DFT results

compound	symmetry	theory	cell volume per atom [Å^3/atom]
HfNi2Si3	I4/mmm	DFT (r2SCAN)	13.8